Formula, Symmetry, Method, Remark, Result
FeBiO3, Pm-3m, r²SCAN, not the ground state, conventional cell volume (Z = 1) 59.07 Å³
monoclinic Tl3TeI, C2/m, r2SCAN+rVV10, -, conventional cell volume 747.0 Å³; number of atoms in the cell 20